Hf2Sn (Cmmm); DFT-PBEsol; cell volume V (12 atoms): 251.5 Å³
LiLa4CoO8 (Cmmm); r2SCAN+U; cell volume V: 364.8 Å³; number of formula units Z: 2
La2Rh4FeNiB2 (I4/mmm); SevenNet-l3i5 (machine-learned potential); cell volume V: 306.0 Å³; number of atoms in the cell: 20
Co5B2 (C2/c); DFT-r2SCAN (remark: doubtful); cell volume V: 254.2 Å³; number of formula units Z: 4; volume per atom: 9.080 Å³
θ-alumina; PET-OMAD-S (machine-learned potential); cell volume V: 188.7 Å³; number of formula units Z: 4; volume per atom: 9.436 Å³
Li4ZnO3 (I-4m2); r2SCAN+rVV10; cell volume V (16 atoms): 142.2 Å³
Ni2GeO4F2 (Pnma); DFT-r2SCAN; cell volume V: 369.7 Å³; number of formula units Z: 4
ilmenite magnesium metastannate; DFT-HSE06; cell volume V (hexagonal axes): 337.5 Å³; number of formula units Z: 6
TiVNb2O8 (Immm); SevenNet-0 (machine-learned potential); cell volume V (Z = 2): 279.9 Å³; volume per atom: 11.66 Å³
FeCo9 (P-6m2); EAM (force field); cell volume V: 111.5 Å³; number of atoms in the cell: 10
ordered AlP0.2As0.4Sb0.4 (Imm2); PET-OMat-S (machine-learned potential); cell volume V (20 atoms): 508.0 Å³; volume per atom: 25.40 Å³
InAl3P3N (Pmm2); MS2; cell volume V (Z = 1): 146.8 Å³
Ca2MgIr4P3 (P-4m2); DFT-r2SCAN; cell volume V (10 atoms): 165.1 Å³
Rb2PtBr5 (P4/mmm); HSEsol; cell volume V (Z = 1): 278.2 Å³; volume per atom: 34.78 Å³
Na3VTe4 (R3m); PET-MAD-S 1.6 (machine-learned potential); cell volume V (hexagonal axes, 24 atoms): 736.7 Å³
SrNiAl3 (I4mm); DFT-r2SCAN; cell volume V (10 atoms): 197.1 Å³
Cd3ZnIn2 (P4/mmm); DFT-HSE06; cell volume V (6 atoms): 135.5 Å³
LiSi8 (R3m); DFT-r2SCAN; cell volume V (hexagonal axes): 498.1 Å³; number of formula units Z: 3
La8GaAl7O24 (Pm-3m); DFT-HSE06; cell volume V: 434.8 Å³; number of formula units Z: 1
Zr5ZnSb2 (I4/mcm); DFT-r2SCAN; cell volume V: 684.2 Å³; number of atoms in the cell: 32
rhombohedral boron nitride; r2SCAN+rVV10; cell volume V (hexagonal axes, 6 atoms): 52.48 Å³
cubic double perovskite Sr2MnWO6; PET-OMat-S (machine-learned potential); cell volume V: 543.0 Å³; number of atoms in the cell: 40
BiPO4 (bismuth phosphate) (Cmcm); DFT-PBEsol; cell volume V: 319.2 Å³; number of formula units Z: 4; volume per atom: 13.30 Å³
RbSbO3 (Pm-3m); SevenNet-0 (machine-learned potential); cell volume V: 68.40 Å³; number of formula units Z: 1
Cs2CaZn2SeS3 (Cm); PET-OMAD-S+D3(BJ) (machine-learned potential); cell volume V (Z = 2): 448.5 Å³; volume per atom: 24.91 Å³
KTlS2 (I-4m2); HSEsol; cell volume V: 209.8 Å³; number of formula units Z: 2
KCN (potassium cyanide) (R3m); DFT-r2SCAN; cell volume V (hexagonal axes, Z = 3): 173.6 Å³
NaH3Si2O6 (Fdd2); MACE-MPA-0 (machine-learned potential); cell volume V (192 atoms): 2172 Å³; volume per atom: 11.31 Å³
ordered GaAs0.25P0.75 (P-43m); PBE+D3; cell volume V (8 atoms): 172.0 Å³
AlI2Br (Cmc2_1); r2SCAN+D4; cell volume V: 647.8 Å³; number of formula units Z: 4; volume per atom: 40.49 Å³
Li4Sr4Bi3Sb (I4mm); DFT-PBEsol; cell volume V: 673.8 Å³; number of formula units Z: 2; volume per atom: 28.08 Å³
NaTaN2 (R-3m); PET-OMAD-S (machine-learned potential); cell volume V (hexagonal axes): 142.2 Å³; number of formula units Z: 3